r²SCAN run on Ca₅AgO₆ (C2/m) (remark: without LO-TO splitting) finished: highest zone-center phonon frequency = 479 cm⁻¹
HSE06 run on Sr₄Cd₄SiGe₃ (I4mm) (remark: without LO-TO splitting) finished: highest zone-center phonon frequency = 215 cm⁻¹
PET-OMat-S (machine-learned potential) run on tungsten(IV) sulfide, isolated sheet, -1% biaxial strain in its plane (remark: without LO-TO splitting) finished: highest zone-center phonon frequency = 430 cm⁻¹
HSE06 run on Sc2SnN3 (Immm) (remark: without LO-TO splitting) finished: highest zone-center phonon frequency = 534 cm⁻¹